Simulation summary

With HSE06, we obtain for C4 Mo2 Si1 Zr1(11-20) (P3m1, No. 156) (3.4 Å film) a N(E) within ~0.2 eV of E_F of 0.436 states/eV per atom. With optB88-vdW, we obtain for Mo2Si3C5 (R3m) (-1.5% uniaxial strain along [0001], other dimensions held) a N(E) within ~0.2 eV of E_F of 0.332 states/eV per atom. Calculations on C12H4Br4O2 (P2_1/c, No. 14) (at 4 GPa) with r2SCAN0 yield a calculated E_g of 2.01 eV. With r2SCAN+rVV10, we obtain for Tb1 Te3(010) (Cmcm, No. 63) (terminated by 2 Te over Tb) a work function φ of 4.98 eV. With HSE06, we obtain for Ce1 N6 Sr3 Th2 (C2/m, No. 12) a calculated lowest direct bandgap of 1.96 eV, a calculated SOC-corrected band gap of 1.69 eV and a calculated lowest direct energy gap with spin–orbit effects of 1.69 eV. Calculations on As1 Pd6 Sn1 (P4/mmm, No. 123) with r²SCAN yield an average partial charge on palladium by Bader partitioning of -0.17 e, an average partial charge on tin by Bader partitioning of 0.88 e and an average partial charge on arsenic by Bader partitioning of 0.14 e. With GW (G₀W₀@r2SCAN), we obtain for Ga3AsSe3 (Cm) a calculated E_g of 1.62 eV. In the lab, Ga2.25As0.75Se2.25 (alloy, sphalerite, F-43m) shows a band gap of 1.7 eV (conductivity and Hall vs temperature). Calculations on Al1 S7 V1 Y3 (P6_3, No. 173) with r²SCAN yield an electron effective mass m* of 2.00 m_e. Calculations on ferroelectric LiNbO3 (R3c, No. 161) (+1.2% uniaxial strain along [0001]) with r²SCAN yield a min. optical phonon freq. at Γ (imag. as negative) of 156.7 cm^-1, a directionally averaged lattice thermal conductivity κ_L at 300 K of 4.420 W/(m·K), a 300 K lattice thermal conductivity (LTC) transverse to the c axis of 3.914 W/(m·K), a c-axis κ_lat at 300 K of 5.430 W/(m·K) and a direction-averaged lattice contribution to the thermal conductivity at 300 K with every element isotopically pure of 4.427 W/(m·K). As measured, unstrained LiNbO3 (R3c) has a thermal conductivity of 4.5 W/(m K) (single crystal, in the basal plane, 300 K) and a thermal conductivity of 4.4 W/(m K) (single crystal, along c, 300 K). As measured, unstrained LiNbO3 (trigonal, R3c) has a thermal conductivity of 4.2 W/(m K) (298 K). Calculations on Ag2 Cd1 Ge1 Se3 Te1 (Cm, No. 8) with r2SCAN+SOC yield a bandgap (r2SCAN, SOC included) of 0.16 eV. With r2SCAN+rVV10, we obtain for C12H4N2S2 (P-1) a m_h* (∥ a) of 1.0 m_e. With r2SCAN+rVV10, we obtain for Bi2 S5 Si1 (P-1, No. 2) a volume per atom of 24.1 A^3/atom. With r2SCAN with HSE06 band edges, we obtain for a vacant Ca site in B2 C2 Ca1 (I4/mcm, No. 140) (in the growth that favours it most) a formation energy E_f of the defect with charge 0 for a Fermi level at the top of the valence band of 4.80 eV, a formation energy E_f of the defect with charge -1 for a Fermi level at the top of the valence band of 4.82 eV and a formation energy E_f of the defect with charge -2 for a Fermi level at the top of the valence band of 4.91 eV. With r²SCAN, we obtain for Ba8 Ga1 Sn2 (C2/m, No. 12) a formation energy from the elements of -0.48 eV/atom. Calculations on Cu2 S4 Sn1 Zn1 (I-4, No. 82) (-1.2% uniaxial strain along [110]) with revM06 yield a calculated E_g of 3.21 eV. Calculations on Fe2 Ir1 Pt9 (P4/mmm, No. 123) with r²SCAN yield an EFG V_zz (Fe) of -0.97 ×10²¹ V/m² and an asymmetry parameter of the electric field gradient at Fe of 0.52. With r²SCAN, we obtain for Mg1 Si2 Yb2 (P4/mbm, No. 127) a magnetic moment of 0.00 Bohr magnetons per atom. With HSE06, we obtain for Bi2 S2 Se1(010) (Immm, No. 71) (11.1 Å film) a calculated min. direct gap of 1.641 eV. Calculations on Cr1 O4 Ru1 (Cmmm, No. 65) with r2SCAN+U yield an EFG V_zz (Cr) of -3.54 ×10²¹ V/m², an asymmetry parameter of the electric field gradient at Cr of 0.65, an absolute value of the nuclear quadrupole coupling constant of chromium of 12.9 MHz, a max. NQR freq. (Cr) of 6.87 MHz, an EFG V_zz (Ru) of -4.94 ×10²¹ V/m² and an asymmetry parameter of the electric field gradient at Ru of 0.58. Calculations on Co1 V5 (Cmmm, No. 65) with r²SCAN yield an EFG V_zz (Co) of 3.64 ×10²¹ V/m², an asymmetry parameter of the electric field gradient at Co of 0.53, an absolute value of the nuclear quadrupole coupling constant of cobalt of 37.0 MHz and a max. NQR freq. (Co) of 7.70 MHz. With r2SCAN+U, we obtain for Cu16 O32 Ta1 Y7 (C2, No. 5) a volume per atom of 10.7 A^3/atom. Calculations on Pt1 Zn2 (Pnma, No. 62) with r²SCAN yield a free-carrier plasma energy without interband screening of 6.15 eV, a lowest principal unscreened plasma frequency of 4.44 eV, an energy of the lowest-lying plasmon of 14.90 eV, a plasmonic figure of merit −ε′/ε″ at 633 nm of 0.94, a solar energy absorption of an opaque layer of 31 % and a T_vis of a 10 nm film of 31 %. Calculations on Cd1 Se1 Sn1 Te1 (P4mm, No. 99) with r²SCAN yield a N(E) within ~0.2 eV of E_F of 0.159 states/eV per atom and a ⟨v_F⟩ of 6.606 10⁵ m/s. Calculations on Ca6 Hf1 O8 (Fmmm, No. 69) with HSE06 yield a magnetic moment of 0.00 Bohr magnetons per atom. Calculations on Se1 Sr6 Te5 (C2/m, No. 12) with evGW0@r2SCAN yield a calculated largest gap near E_F of 3.011 eV and a calculated ε(lowest unoccupied) − ε(highest occupied) of 3.011 eV. With HSE06, we obtain for Be1 Hg1 Se4 Si1 (I-4, No. 82) a formation energy from the elements of -0.55 eV/atom. Calculations on CuZnGaSe3 (Cm) with r2SCAN+SOC (remark: The undoped crystal's own electrons and holes change the coefficient by 10 μV/K or more up to 10¹⁸ per cm³ at 600 K and up to 10¹⁹ at 900 K, and the second set's often at heavier doping and lower temperature too. Those values, of which some even have their sign reversed, hang on the gap, and on giving electrons and holes the same relaxation time. r2SCAN usually makes a gap too narrow. HSE06 gives these bands a gap of 1.17 eV) yield an intrinsic thermopower at 300 K of -455 uV/K, an intrinsic thermopower at 600 K of -227 uV/K and an intrinsic thermopower at 900 K of -159 uV/K. Calculations on hole carriers in Fe2P-type Pd2Si with HSE06+SOC yield a Seebeck coefficient (1e+18 cm⁻³ doping, 900 K) of 15 uV/K, a Seebeck coefficient (1e+19 cm⁻³ doping, 900 K) of 15 uV/K, a Seebeck coefficient (1e+20 cm⁻³ doping, 900 K) of 15 uV/K and a Seebeck coefficient (1e+21 cm⁻³ doping, 900 K) of 15 uV/K. With r²SCAN, we obtain for C2 Sb1 Sc4 Zn1 (P-6m2, No. 187) a free-carrier plasma energy without interband screening of 3.76 eV, a lowest principal unscreened plasma frequency of 0.80 eV, an energy of the lowest-lying plasmon of 13.32 eV, a solar energy absorption of an opaque layer of 46 %, a T_vis of a 10 nm film of 34 % and a hyperbolic bandwidth of 0.00 eV. With r2SCAN+rVV10, we obtain for antiperovskite La3InN (Pm-3m, No. 221) an electron occupation of the 5d subshell per lanthanum atom of 1.9, a centre of gravity of the occupied La 5d states with respect to the Fermi energy of -1.70 eV, an electron occupation of the 4f subshell per lanthanum atom of 0.2, a centre of gravity of the occupied La 4f states with respect to the Fermi energy of -1.91 eV, an electron occupation of the 5s subshell per indium atom of 1.2 and a centre of gravity of the occupied In 5s states with respect to the Fermi energy of -5.13 eV. Calculations on Ba1 Mn1 Se3 Sr1 (Pnma, No. 62) (at 300 K) with r2SCAN+rVV10 yield a κ_L along a in a single 100 nm grain of 0.87 W/(m·K), a phonon thermal conductivity in the b direction inside one 100 nm grain of 1.9 W/(m·K) and a κ_L ∥ c (within one 100 nm grain) of 0.86 W/(m·K). Calculations on Ge1 Na2 O6 Rh2 (C2/m, No. 12) with r²SCAN yield a hull distance of 0.0 meV/atom, an E_coh of 4.59 eV/atom and a mass density of 5.56 g/cm³.